r2SCAN+rVV10 predicts that the (010) facet of osmium tetrabromide (OsBr₄) (Pbca) (Br-terminated, with Br and Os beneath) has a calculated surface gap of 0.18 eV.